First-principles data

Q: What does LDA give for orthorhombic C (carbon) (Fmmm)?
A: The unit cell volume (8 atoms) is 69.46 Å³.